- Ba4SrTe5 (R-3m): SevenNet-0 (machine-learned potential) incompressibility 25 GPa
- LiAsF$_6$·3H$_2$O (No. 186): r2SCAN and r2SCAN+rVV10 (remark: signs depend on the cell's orientation) ionic contribution to the Pockels coefficient r$_{33}$ -1.54 pm/V, ionic contribution to the Pockels coefficient r$_{13}$ 0.43 pm/V, ionic contribution to the Pockels coefficient r$_{51}$ -0.34 pm/V
- In$_2$Sb$_2$Te$_3$ (No. 166): hybrid DFT (HSE06) calculated bandgap 0.00 eV
- KTlFe$_2$I$_8$ (No. 12): r2SCAN+U+rVV10 occupied Fe 3d band center relative to the valence band maximum -5.49 eV, n(I 5p) per atom summed over filled states 5.4, occupied I 5p band center relative to the valence band maximum -1.39 eV
- SrZnFe(PO$_4$)$_2$ (No. 2): r2SCAN+U incompressibility 89 GPa
- Mg$_3$In$_4$Sn$_4$ (No. 12): DFT (r2SCAN) electronic DOS at the Fermi energy 0.38 per eV per atom
- ordered CuGaSe$_{1.5}$S$_{0.5}$ (No. 5): r2SCAN + SOC Δ$_{SO}$ 0.096 eV, spin-splitting energy ΔE (VB) 4 meV, valence-band spin-splitting constant 0.27 eV Å, spin splitting Δ$_{CB}$ 1 meV, coefficient α of the linear-in-k spin splitting in the conduction band 0.23 eV Å
- InBPAs (No. 156): DFT (LDA) heat of formation 0.14 eV per atom
- ScRuNiIn (F-43m): DFT (LDA) lowest ω$_{opt}$(Γ) (< 0 if imaginary) 171.8 cm⁻¹
- Ca$_2$TaO$_4$ (No. 139): DFT (r2SCAN) density of states N(E) averaged over approximately E$_F$ ± 0.2 eV 0.343 states/eV per atom
- AgAl$_3$As$_2$Se$_2$ (No. 115): DD-RSH-CAM with spin-orbit coupling calculated bandgap 2.38 eV
- Ni$_6$ZnP (No. 166): DFT (r2SCAN) average Bader charge of Ni -0.01 e, average Bader charge of Zn 0.34 e, average Bader charge of P -0.31 e
- TlCrSnS4 (Pm): r2SCAN+rVV10 density 4.93 g/cm³, energy above the convex hull of competing phases -7 meV/atom, cohesion energy 3.86 eV per atom
- SrPtZn2Sn (Imm2): DFT (r2SCAN) volume 21.8 Å^3/atom
- purple plague (AuAl2) (Fm-3m): DFT (r2SCAN) (remark: without LO-TO splitting) highest optical phonon frequency at Γ 260 cm⁻¹
- Ba$_4$RhSbO$_8$ (No. 65), electrons: r2SCAN + SOC (remark: The undoped crystal's own electrons and holes change the coefficient by 10 μV/K or more up to 10¹⁹ per cm³ at 600 K and up to 10¹⁹ at 900 K, and the second set's often at heavier doping and lower temperature too. Those values hang on the gap, and on giving electrons and holes the same relaxation time. r2SCAN usually makes a gap too narrow. HSE06 gives these bands a gap of 1.84 eV) S at carrier concentration 1e+18 cm⁻³ and T = 600 K -401 μV/K, S at carrier concentration 1e+19 cm⁻³ and T = 600 K -409 μV/K, S at carrier concentration 1e+20 cm⁻³ and T = 600 K -230 μV/K, S at carrier concentration 1e+21 cm⁻³ and T = 600 K -53 μV/K